Simulation summary

crystal & symmetry & case & method & result & expt. \\
\hline
AlB2-type vanadium diboride & - & - & DFT (PBEsol) & elastic constant C13 132.9 GPa; elastic constant C33 513.6 GPa; elastic constant C44 242.8 GPa; νH 0.166; isotropic aggregate VP 11.08 km s⁻¹; polycrystalline shear wave velocity 7.008 km s⁻¹ & - \\
MgHgZnTe3 & P3m1 & - & DFT (PBEsol) & elastic constant C13 27.68 GPa; elastic constant C33 69.90 GPa; elastic constant C44 12.68 GPa; νH 0.340; isotropic aggregate VP 3.248 km s⁻¹; polycrystalline shear wave velocity 1.599 km s⁻¹ & - \\
lithium zirconium nitride (Li2ZrN2) & P-3m1 & +1.6% isotropic strain within the (0001) plane & DFT (PBEsol) & elastic constant C13 54.00 GPa; elastic constant C33 203.8 GPa; elastic constant C44 105.0 GPa; ΔE vs. the undeformed cell 6.097 meV atom⁻¹; average of the two in-plane principal stresses (tension taken as positive) 6.046 GPa; νH 0.160 & - \\
TiVC2 & P-4m2 & - & DFT (PBEsol) & elastic constant C13 161.7 GPa; elastic constant C33 271.4 GPa; elastic constant C44 66.18 GPa; νH 0.359; isotropic aggregate VP 8.091 km s⁻¹; polycrystalline shear wave velocity 3.797 km s⁻¹ & - \\
NiRuAl2 & P4/mmm & - & DFT (PBE) & elastic constant C13 115.1 GPa; elastic constant C33 310.8 GPa; elastic constant C44 107.1 GPa; νH 0.261; isotropic aggregate VP 6.725 km s⁻¹; polycrystalline shear wave velocity 3.823 km s⁻¹ & - \\
hcp rhenium & P63/mmc & - & DFT (PBEsol) & elastic constant C13 234.9 GPa; elastic constant C33 712.2 GPa; elastic constant C44 174.7 GPa; νH 0.292; isotropic aggregate VP 5.516 km s⁻¹; polycrystalline shear wave velocity 2.988 km s⁻¹ & C13 = 207.8 GPa (hexagonal, single crystal, 298 K), C33 = 717 GPa (hexagonal, single crystal, 293 K, ultrasonic), C44 = 160.6 GPa (hexagonal, single crystal, 298 K), Poisson's ratio = 0.26 (hcp), longitudinal speed of sound = 5360 m/s, or 5.36 km/s (hcp, 293 K), transverse speed of sound = 2930 m/s (hcp) \\
wurtzite aluminum arsenide & P63mc & - & DFT (PBEsol) & elastic constant C13 36.38 GPa; elastic constant C33 147.4 GPa; elastic constant C44 31.12 GPa; νH 0.275; HV (empirical estimate) 5.768 GPa; isotropic aggregate VP 5.775 km s⁻¹ & AlAs (F-43m): Poisson's ratio = 0.27, longitudinal speed of sound = 5.7 km/s (approximate, derived from GaAs/AlAs superlattice line frequencies with elastic model, along growth axis, Raman folded acoustic phonons); AlAs (zincblende, F-43m): Knoop hardness = 505 kgf/mm² (300 K) \\
dicalcium nitride (Ca2N) & R-3m & - & DFT (PBE) & elastic constant C13 5.77 GPa; elastic constant C33 53.34 GPa; elastic constant C44 3.42 GPa; νH 0.309 & - \\
WGeSi & I4mm & - & DFT (PBEsol) & elastic constant C13 101.1 GPa; elastic constant C33 453.6 GPa; elastic constant C44 177.1 GPa; Drude plasma energy ħω_p averaged over directions 2.806 eV; ab-plane unscreened plasma frequency 2.624 eV; ħω_p,c 3.138 eV & - \\
KYTe2 & R-3m & - & DFT (PBEsol) & elastic constant C13 18.98 GPa; elastic constant C33 47.62 GPa; elastic constant C44 20.61 GPa; νH 0.246; isotropic aggregate VP 3.441 km s⁻¹; polycrystalline shear wave velocity 1.996 km s⁻¹ & - \\
AlB2-type scandium diboride & - & - & DFT-LDA & elastic constant C13 84.00 GPa; elastic constant C33 401.3 GPa; elastic constant C44 205.9 GPa; νH 0.125; isotropic aggregate VP 11.34 km s⁻¹; polycrystalline shear wave velocity 7.426 km s⁻¹ & - \\
ordered Hg0.5Zn0.5S & P3m1 & - & DFT (PBEsol) & elastic constant C13 47.91 GPa; elastic constant C33 128.0 GPa; elastic constant C44 19.83 GPa; νH 0.349; isotropic aggregate VP 3.947 km s⁻¹; polycrystalline shear wave velocity 1.901 km s⁻¹ & - \\